Computed values

Q: What does DFT (PBEsol) give for Zr4V2CN5 [P3m1]?
A: The conventional cell volume is 129.4 Å³, the number of formula units Z is 1 and the volume per atom is 10.79 Å³.

Task: estimate the r2SCAN+rVV10 result for Rb2SeS2 [Cmc2_1].
Answer: conventional cell volume 603.2 Å³ and number of atoms in the cell 20

Task: estimate the DFT-LDA result for B2 MgAg [Pm-3m].
Answer: conventional cell volume (2 atoms) 34.64 Å³ and volume per atom 17.32 Å³

Task: estimate the r2SCAN meta-GGA result for KRb3Cl4F4 [Amm2].
Answer: conventional cell volume 577.8 Å³ and number of formula units Z 2

Q: What does PET-OMat-S (machine-learned potential) give for Nb8Co [I4/mmm]?
A: The conventional cell volume is 314.2 Å³, the number of formula units Z is 2 and the volume per atom is 17.46 Å³.

Task: estimate the r2SCAN meta-GGA result for Co2Si3 [P-4c2].
Answer: conventional cell volume 238.6 Å³ and number of atoms in the cell 20

Task: estimate the DFT (PBEsol) result for Pb2SSe [P4/mmm].
Answer: conventional cell volume 108.4 Å³ and number of atoms in the cell 4

Task: estimate the vdW-DF2 result for SiC [I212121].
Answer: conventional cell volume 186.5 Å³ and number of formula units Z 8

Task: estimate the r2SCAN+rVV10 result for Tl2MnTe2 [Ibam].
Answer: conventional cell volume 664.0 Å³ and number of atoms in the cell 20

Task: estimate the DFT (PBEsol) result for Fe2Pd [Cmmm].
Answer: conventional cell volume (12 atoms) 151.7 Å³

Task: estimate the DFT (PBEsol) result for In2Al2N3Sb [Pm].
Answer: conventional cell volume 132.1 Å³, number of formula units Z 1 and volume per atom 16.51 Å³

Task: estimate the DFT (PBEsol) result for TlGaAs2 [P4/mmm].
Answer: conventional cell volume 87.97 Å³ and number of atoms in the cell 4

Task: estimate the rSCAN result for AgCuZnSiS4 [I-4].
Answer: conventional cell volume 307.2 Å³ and number of atoms in the cell 16

Task: estimate the MACE-MPA-0 (machine-learned potential) result for Sc5In2N7 [R-3m].
Answer: conventional cell volume (hexagonal axes, Z = 3) 501.2 Å³

Task: estimate the GFN1-xTB (tight binding) result for InAl2P3 [Imm2].
Answer: conventional cell volume (Z = 2) 275.7 Å³ and volume per atom 22.97 Å³

Task: estimate the DFT (PBEsol) result for K2SiO3 [Cmc2_1].
Answer: conventional cell volume 399.8 Å³, number of atoms in the cell 24 and volume per atom 16.66 Å³